Computed values

## GaAlBAs3 (Imm2)
PBEsol+D3(BJ)-ATM results
mean electron mass: 0.32 m_e

## Rb3Pr2AcTe6 (C2/m)
r2SCAN+rVV10 results
mean electron mass: 0.51 m_e

## Na2Sr7Al6F34 (C2/m)
r²SCAN results
mean electron mass: 0.55 m_e

## Na2BaU2S7 (I4/mmm)
r2SCAN+rVV10 results
mean electron mass: 7.60 m_e

## Ca2HgZnSe4 (R3m)
r²SCAN results
mean electron mass: 0.15 m_e

## C12H14CaN2O8 (C2/m)
r2SCAN+rVV10 results
mean electron mass: 15.00 m_e

## ordered Hg0.5Cd0.5Te (P-4m2)
r2SCAN+rVV10 results
mean electron mass: 0.04 m_e

## lithium aluminum selenide (P-4m2)
vdW-DF-C09 results
mean electron mass: 0.21 m_e